Computed values

According to r2SCAN+rVV10, monoclinic AgAlGaKO4 (space group P21) has a B0 of 77 GPa. At the r2SCAN+rVV10 level, tetragonal AuSn5Se4 (gold tin selenide) (space group I4/m) shows a B0 of 58 GPa. At the r2SCAN level, orthorhombic YHf2ZrN5 (yttrium hafnium zirconium nitride) (space group Cmcm) shows a B0 of 217 GPa. At the PBEsol level, tetragonal CsAgC2 (cesium silver carbide) (space group P4/mmm) shows a B0 of 27 GPa. According to PBEsol, hexagonal GeRh2SiZn4 (space group P-6m2) has a B0 of 147 GPa. At the PET-OMat-S (machine-learned potential) level, orthorhombic Fe3Ni3Zn2C2 (iron nickel zinc carbide) (space group Fmmm) shows a B0 of 196 GPa. According to r2SCAN, monoclinic Mn2TiO6 (manganese titanium oxide) (space group P21) has a B0 of 194 GPa. According to r2SCAN+rVV10, triclinic Bi2Cl2IO2 (space group P-1) has a B0 of 28 GPa.